hexagonal NiRu₃ (#187); DFT-PBEsol; unit-cell volume (Z = 1): 50.95 Å³; volume per atom: 12.74 Å³